{"compound": "OsBeGe", "space_group": "I4mm", "method": "DFT-r2SCAN", "modulus of rigidity (G) [GPa]": 174, "elastic modulus (E) [GPa]": 416}
{"compound": "LiCu2Al", "space_group": "Fm-3m", "method": "WC", "theoretical E_g [eV]": 0.0}